Calculated properties

With r2SCAN+rVV10, we obtain for zirconium disilicide (021) on top of tantalum disilicide (0001) a work of separation of 2.97 J/m2, a minimum atom–atom distance between film and substrate of 2.37 Å and a junction contact potential of 0.65 eV. Calculations on AuSn(10-11) on top of lead sulfide (100) with r2SCAN+rVV10 yield a minimum atom–atom distance between film and substrate of 2.55 Å. With r2SCAN with HSE06 band edges, we obtain for CoSi2 on Si(111), with segregated C (remark: this method failed its lab check) an n-SBH of 0.44 eV and a p-SBH of 0.68 eV. With r2SCAN meta-GGA, we obtain for hexagonal HfRh6Ge3P (P-6m2) (remark: metallic, and in good metals electrons carry most of the heat) a bulk-to-shear modulus ratio of 2.75, a longitudinal sound velocity of 5.49 km/s, a shear-wave speed c_s of 2.72 km/s, a v_m of 3.05 km/s, a Debye characteristic temperature of 371 K and a minimum lattice contribution to the thermal conductivity of 1.0 W/mK. With PBEsol+DMFT, we obtain for neutral Ni on the Al site (next to 6 Al, 4 Cu and 4 Ni) in tetragonal CoNi2CuAl4 (P4mm) (32-atom host supercell) a long-time d-shell moment in the paramagnet (maximum over sites) of 0.269 μB and a highest instantaneous on-site magnetic moment of the d electrons of 1.317 μB. With DFT-LDA, we obtain for tetragonal ZrNbGa (I4/mmm) a D(E) averaged from about 0.4 eV below to about 0.4 eV above E_F of 0.794 states/eV per atom. Calculations on cubic BeO (F-43m) ((110) plane strained biaxially by -1%) with HSE06+BSE yield an exciton binding energy (lowest direct state) of 0.633 eV, a spectral position of the lowest-energy bright exciton of 8.961 eV and a refractive index at λ = 589 nm from the Bethe–Salpeter equation of 1.820. Measurements on unstrained BeO (hexagonal, P63mc) find a refractive index of 1.72 (at 589 nm). Measurements on unstrained BeO (wurtzite, P63mc) find an exciton binding energy of 175 meV. Calculations on YbHg(110) on top of TiRu(110) with r2SCAN+rVV10 yield a work of separation of 2.69 J/m2, a minimum atom–atom distance between film and substrate of 2.71 Å and a junction contact potential of -1.33 eV. With PBEsol+SOC, we obtain for tetragonal PuSe2 (P4/nmm) ((001) plane strained biaxially by +1.5%, remaining dimensions unchanged) a magnetic moment of 1.53 μ_B/atom. With r2SCAN + spin-orbit coupling, we obtain for p-type transport in monoclinic Mg5CdS6 (C2/m) a S at carrier concentration 1e+18 cm⁻³ and T = 600 K of 640 μV K⁻¹, a S at carrier concentration 1e+19 cm⁻³ and T = 600 K of 444 μV K⁻¹, a S at carrier concentration 1e+20 cm⁻³ and T = 600 K of 266 μV K⁻¹ and a S at carrier concentration 1e+21 cm⁻³ and T = 600 K of 148 μV K⁻¹. With r2SCAN meta-GGA, we obtain for tetragonal Zr4NbGa3 (I4/mcm) (remark: metallic, and in good metals electrons carry most of the heat) a bulk-to-shear modulus ratio of 2.21, a longitudinal sound velocity of 5.24 km/s, a shear-wave speed c_s of 2.79 km/s, a v_m of 3.11 km/s, a Debye characteristic temperature of 346 K and a minimum lattice contribution to the thermal conductivity of 0.84 W/mK. Calculations on P4N3Cl11 (R3) with HSE06 hybrid DFT yield a calculated smallest direct band-gap energy E_g,dir of 4.30 eV. With DFT (PBEsol), we obtain for tetragonal Ti4WCo3 (P4/mmm) a bulk elastic modulus of 195 GPa. Calculations on cubic SrPtSi (P2_13) with HSE06 + spin-orbit coupling yield an intrinsic conductivity normalised by the relaxation time τ at 300 K of 150 ×10¹⁸ per Ω m s, an intrinsic conductivity normalised by the relaxation time τ at 600 K of 150 ×10¹⁸ per Ω m s and an intrinsic conductivity normalised by the relaxation time τ at 900 K of 150 ×10¹⁸ per Ω m s. With r2SCAN meta-GGA, we obtain for monoclinic Sc8P3Se4 (C2/m) an interband contribution to ε_2 at 0.5 eV of 53, an interband contribution to ε_2 at 0.75 eV of 30, an interband contribution to ε_2 at 1 eV of 21, an interband contribution to ε_2 at 1.25 eV of 13, an interband contribution to ε_2 at 1.5 eV of 9.2 and an interband contribution to ε_2 at 2 eV of 5.3. Calculations on the random-alloy phase of Y0.25Sn0.75MgCu4 (F-43m) with r2SCAN meta-GGA yield a formation energy of -0.13 eV per atom.